* Mg6Sb5 (R-3c): r2SCAN+rVV10 resistivity times mean free path along worst axis 40.4 ×10⁻¹⁶ Ω m²
* Bi2Ca3EuO (I4mm): r2SCAN+rVV10 sizes of spin moments (with spin-orbit coupling, Eu) 6.83 μB
* ordered ScMg2.5Zn0.5 (Amm2): r2SCAN field gradient Vzz (Zn) 2.22 ×10²¹ V/m², field gradient's asymmetry (Zn) 0.51, quadrupole coupling size (Zn) 6.55 MHz, highest NQR line (Zn) 1.88 MHz
* Co2O24P6SbTi3 (P1): r2SCAN+U mean Bader charge (Co) 1.52 e, mean Bader charge (Ti) 2.39 e, mean Bader charge (Sb) 2.14 e, mean Bader charge (P) 3.90 e, mean Bader charge (O) -1.49 e
* Al2P2Sr (R-3m): PBEsol bulk modulus 67 GPa
* Sn2Si3C4Ge (P3m1): r2SCAN density of states within about 0.2 eV of the Fermi level 0.089 states/eV per atom
* Ga2Ru3Y (P6/mmm): r2SCAN formation energy -0.4 eV per atom
* K2Hf2S5 (C2/c): r2SCAN+rVV10 density 4.25 g/cm³, energy above competing phases 50 meV/atom, cohesive energy 5.13 eV/atom
* AsBiTe3 (P2_1/m): r2SCAN+rVV10 elastic constant (C44) 17.3 GPa, elastic constant (C55) 11.9 GPa, elastic constant (C66) 13.5 GPa, elastic constant (C15) 3.9 GPa, elastic constant (C25) 1.3 GPa, elastic constant (C35) 2.1 GPa
* Ba3CuIn (C2/m): PET-OMAD-S (machine-learned potential) formation energy -0.1 eV per atom
* SrLaCuSe3 (Pnma): r2SCAN+SOC valence spin splitting 0.00 meV, valence spin splitting coefficient α 0.00 eV Å, conduction spin splitting 0.00 meV, conduction spin splitting coefficient α 0.00 eV Å
* ordered Ga1.5Al0.5O3 (R-3), electron carriers: r2SCAN+SOC Seebeck coefficient at 900 K (doping 1e+18 per cm³) -481 μV/K, Seebeck coefficient at 900 K (doping 1e+19 per cm³) -286 μV/K, Seebeck coefficient at 900 K (doping 1e+20 per cm³) -117 μV/K
* As2FeMo (Pmc2_1): r2SCAN states at the Fermi level 0.52 per eV per atom
* KNaSi2O5 (P21/c): r2SCAN electron Frohlich coupling 3.19, electron polaron binding 169 meV, electron polaron mass 0.95 m_e, hole Frohlich coupling 11.3, mean longitudinal polar phonon 50 meV
* CoNi2Pt6Zn3 (C2/m): r2SCAN lowest optical phonon at the zone centre (negative if imaginary) 53.02 cm⁻¹
* La3MgO (Imm2): r2SCAN+rVV10 mean Bader charge (La) 0.79 e, mean Bader charge (Mg) -0.95 e, mean Bader charge (O) -1.42 e
* Ag2HgSI2 (Cmc21), electrons: HSE06+SOC Seebeck coefficient at 300 K (doping 1e+18 per cm³) -326 μV/K, Seebeck coefficient at 300 K (doping 1e+19 per cm³) -146 μV/K, Seebeck coefficient at 300 K (doping 1e+20 per cm³) -39 μV/K
* YRh2PdGa4 (R-3m): r2SCAN states at the Fermi level per eV per atom of its element (Y 4d) 0.48, states at the Fermi level per eV per atom of its element (Rh 4d) 0.60, states at the Fermi level per eV per atom of its element (Pd 4d) 0.26, states at the Fermi level per eV per atom of its element (Ga 4s) 0.045, states at the Fermi level per eV per atom of its element (Ga 4p) 0.28
* CrHf2S6Tl2 (C2/m): r2SCAN electrons per atom (filled shells, Tl 6s) 1.9, band centre from the valence band top (filled shells, Tl 6s) -5.85 eV, electrons per atom (filled shells, Tl 6p) 0.9, electrons per atom (filled shells, Cr 3d) 4.7, band centre from the valence band top (filled shells, Cr 3d) -2.41 eV, electrons per atom (filled shells, Hf 5d) 2.6
* rock-salt HfC (Fm-3m), at 600 K: r2SCAN cubic forces at classical thermal displacements percent of harmonic 13, four phonon percent of heat carrying phonons scattering 15, tunnelling percent of conductivity 1
* CrIn2O6Zn (P1): r2SCAN+U quadrupole coupling size (Cr) 26.9 MHz, highest NQR line (Cr) 14.0 MHz
* CuHfScZr (P4mm): r2SCAN reflectance (450 nm) 53 %, reflectance (550 nm) 50 %, reflectance (633 nm) 54 %, reflectance (650 nm) 55 %
* O8Se3Te (Pm), uniaxially strained by -1% along [010]: DD-r2SCANH calculated band gap 5.6 eV
* BaNp2F11 (Ibam): r2SCAN net magnetic moment 0.0 μB per atom
* Br2I6Na3Pa (C2/m): r2SCAN+rVV10 energy above hull 77 meV/atom, cohesive energy 3.12 eV/atom, density 4.38 g/cm³, formation energy with spin-orbit coupling -1.299 eV/atom
* Al2Co3Mn (0001) (P-3m1), top layer Co, then Al, Co and Al: r2SCAN work function 4.3 eV
* hcp Dy: BEEF-vdW longitudinal speed of sound 3.00 km/s, transverse speed of sound 1.73 km/s, Debye temperature 181 K [experiment: longitudinal speed of sound = 3000 m/s (hcp), transverse speed of sound = 1720 m/s, or 1.72 km/s, Debye temperature = 186 K (low-temperature value)]
* Cl5Cs2OTa (I4mm): HSE06 calculated smallest direct gap 4.203 eV, hole mass (harmonic mean over directions) 2.196 m_e
* As2RhSr (Cmcm): r2SCAN permittivity at 633 nm (ε1) 0.10, permittivity at 633 nm (ε2) 12
* CsCmS2 (R-3m): r2SCAN+rVV10 sizes of spin moments (with spin-orbit coupling, Cm) 6.53 μB
* pyrite-type PtP2 (Pa-3): r2SCAN mean Bader basin volume (Pt) 17.4 Å³, mean Bader basin volume (P) 14.7 Å³
* In3IrSc12 (P4/mmm): r2SCAN electrons per atom (filled shells, In 5p) 2.9, band centre from the Fermi level (filled shells, In 5p) -1.88 eV